Sc3ZrS4 [Pm-3m] / DFT (PBE) / cell volume V 142.2 Å³ / number of atoms in the cell 8
DyNa₂Te₄Tm [#10] / r2SCAN+rVV10 / cell volume V 244.7 Å³ / number of atoms in the cell 8
Sr-åkermanite (Sr2MgSi2O7) [P-421m] / revPBE+D3 / cell volume V (Z = 2) 334.3 Å³ / volume per atom 13.93 Å³
BiHgLi₅ [#160] / r2SCAN meta-GGA / cell volume V (hexagonal axes, 21 atoms) 386.0 Å³ / volume per atom 18.38 Å³
N₈Sn₃Y₅ [#166] / DFT (PBEsol) / cell volume V (hexagonal axes, 48 atoms) 686.7 Å³
B₃CKN₂ [#38] / r2SCAN meta-GGA / cell volume V 182.4 Å³ / number of formula units Z 2
AlBaSn [#187] / SCAN / cell volume V 97.07 Å³ / number of atoms in the cell 3
hexagonal Pd2Ge [P-62m] / HSE06 hybrid DFT / cell volume V 134.1 Å³ / number of formula units Z 3 / volume per atom 14.90 Å³
MgCN2 [I-4m2] / PET-OMat-S (machine-learned potential) / cell volume V (8 atoms) 114.4 Å³
CuGaSe₄Si [#82] / OFR2 / cell volume V (Z = 2) 316.8 Å³
B₃Ir [#187] / DFT-LDA / cell volume V 33.29 Å³ / number of formula units Z 1 / volume per atom 8.322 Å³
AlZn [#123] / DFT-LDA / cell volume V 30.64 Å³ / number of atoms in the cell 2
AuBa₂Pd [#123] / r2SCAN meta-GGA / cell volume V (4 atoms) 120.8 Å³
Ni2PI [P-6m2] / vdW-DF-cx / cell volume V (4 atoms) 67.15 Å³ / volume per atom 16.79 Å³
Cd₃Nb(H₂PO₃)₈·4H₂O [#1] / r2SCAN+rVV10 / cell volume V 644.5 Å³ / number of formula units Z 1
Fe₃Ni₄Pt₄ [#71] / DFT (PBEsol) / cell volume V 275.2 Å³ / number of atoms in the cell 22
ordered Zr₀.₂₅Ti₀.₇₅O₂ [#21] / GFN1-xTB (tight binding) / cell volume V 259.9 Å³ / number of atoms in the cell 24
ordered Hf₀.₅Zr₁.₅C [#65] / r2SCAN meta-GGA / cell volume V 412.3 Å³ / number of atoms in the cell 24
GdLi₂Nb₂₀O₃₂Sc [#1] / r2SCAN meta-GGA / cell volume V 723.5 Å³ / number of atoms in the cell 56
TlSe-type GaInSe₂ [#140] / r2SCAN meta-GGA / cell volume V 417.2 Å³ / number of formula units Z 4 / volume per atom 26.08 Å³
GeN₄Sr₄ [#15] / r2SCANh / cell volume V (Z = 4) 650.2 Å³ / volume per atom 18.06 Å³
As₃B₂In₃P₂ [#160] / DFT (PBEsol) / cell volume V (hexagonal axes) 630.5 Å³ / number of atoms in the cell 30
PbFBr [P4/nmm] / PBE+D3(BJ) / cell volume V (Z = 2) 135.4 Å³
Au₂SSnTe₃Zn [#8] / HISS / cell volume V 459.2 Å³ / number of atoms in the cell 16